First-principles data

With r²SCAN, we obtain for SnZn$_{3}$Ti$_{12}$ (No. 47) a volume of the unit cell of 264.6 Å³, a number of atoms in the cell of 16 and a volume per atom of 16.54 Å³.

With r²SCAN, we obtain for LiMg7 (P-6m2) a unit cell volume (8 atoms) of 177.0 Å³.

Calculations on Ga$_{2}$B$_{3}$ (No. 12) with r²SCAN yield a cell volume V (40 atoms) of 472.0 Å³.

With r²SCAN, we obtain for Al$_{2}$AuPdBa (No. 129) a unit cell volume (10 atoms) of 220.6 Å³.

With HSE, we obtain for monoclinic Cu$_{2}$GeS$_{3}$ a volume of the conventional unit cell of 446.2 Å³ and a number of formula units Z of 4.

With r2SCAN+U, we obtain for PtNi$_{2}$O$_{4}$ (No. 91) a unit cell volume of 306.3 Å³, a number of atoms in the cell of 28 and a volume per atom of 10.94 Å³.

Calculations on tetragonal Ru2CoPtAl4 (No. 123) with GGA-PBEsol yield a conventional cell volume (8 atoms) of 103.7 Å³.

With r²SCAN, we obtain for Zn$_{3}$Cu$_{11}$GeS$_{15}$ (No. 157) a cell volume V (Z = 1) of 529.8 Å³.

With r2SCAN+rVV10, we obtain for Mg5CBi2 (P4/mmm) a conventional cell volume (Z = 1) of 184.2 Å³ and a volume per atom of 23.02 Å³.

With GGA-PBEsol, we obtain for quaternary Heusler SnNiCoMn a volume of the unit cell (Z = 4) of 209.6 Å³ and a volume per atom of 13.10 Å³.

Calculations on MnCa$_{4}$ (No. 164) with r²SCAN yield a unit cell volume (Z = 1) of 184.8 Å³.

Calculations on TiSe (No. 194) with SevenNet-l3i5 (machine-learned potential) yield a volume of the conventional unit cell (4 atoms) of 69.03 Å³.

Calculations on Co$_{2}$Fe$_{3}$ (No. 164) with MEAM (force field) yield a unit cell volume of 65.18 Å³ and a number of atoms in the cell of 5.

With GFN1-xTB (tight binding), we obtain for ordered In$_{0.5}$Ga$_{1.5}$O$_{3}$ (No. 8) a volume of the unit cell of 237.1 Å³ and a number of atoms in the cell of 20.

Calculations on InCa$_{2}$SrN (No. 123) with r2SCAN+rVV10 yield a cell volume (Z = 1) of 127.3 Å³.

With HSE, we obtain for ReRh2 (Immm) a cell volume V of 82.18 Å³, a number of formula units Z of 2 and a volume per atom of 13.70 Å³.